First-principles data

Crystal	Space group	Functional	Remark	Result
Al16 Ir7 Sc6	Fm-3m	r²SCAN	the magnetic order is undecided	largest atomic magnetic moment 0.07 μ_B; magnetisation μ0M 0.02 T; magnitude of the spin polarization at the Fermi level 37 %; energetic preference for ferromagnetism over the lowest-lying alternative ordering 2 meV per magnetic atom
Fe1 Li2 Ni1 O4	P-1	r²SCAN	-	largest atomic magnetic moment 3.86 μ_B; magnetisation μ0M 0.00 T; energetic preference for ferromagnetism over the lowest-lying alternative ordering -26.9 meV per magnetic atom